SnHgCu2Se3S (Cm, no. 8), Fe atom occupying a Sn lattice site (Fe_Sn), at the chemical potential limit most favorable to the defect / r²SCAN with HSE06 band edges (remark: further charges may be stable) / formation energy with Fermi level at valence band top (charge 0) 1.12 eV / formation energy with Fermi level at valence band top (charge -1) 1.18 eV / formation energy with Fermi level at valence band top (charge -2) 2.30 eV
LiTeO3F (C2/m, no. 12) / rVV10 / volume 14 Å³/atom
LiNbOsSi (F-43m) / N12 / Poisson's ratio (Hill average) 0.290 / longitudinal speed of sound in a polycrystal 6.051 km/s / transverse speed of sound in a polycrystal 3.288 km/s / elastic Debye temperature 459.1 K
Zr3TiN4 (I4/mmm), (100) surface, 9.0 Å film / HSE06 hybrid DFT (remark: doubtful: it includes the strain energy of another functional's geometry) / surface energy 1.5 J/m2
cubic perovskite SrTaO3 (Pm-3m), +1.5% biaxial strain in the (110) plane / DFT (PBEsol) / density of states within about 0.2 eV of the Fermi level 0.229 states/eV per atom / energy relative to the unstrained cell 5.057 meV/atom / mean in-plane stress, positive in tension 4.175 GPa
BNO4(100) surface (Cc, no. 9) / r²SCAN+rVV10 / surface energy 0.1 J/m2
ordered Hf0.5Zr0.5O2 (Pc, no. 7), F–Mg defect pair (F_O–Mg_Hf), atomically ordered alloy / HSE06 hybrid DFT (remark: the host may rearrange around F_O–Mg_Hf(+1)) / transition level above valence band (+1/-1) 1.26 eV / transition level below conduction band (+1/-1) 4.33 eV
Al4Sc2Sr6O15 (C2, no. 5), small electron polaron / r2SCAN meta-GGA (remark: the carrier may be free) / trapping energy 0.50 eV / level below conduction band 2.21 eV / distortion energy 1.71 eV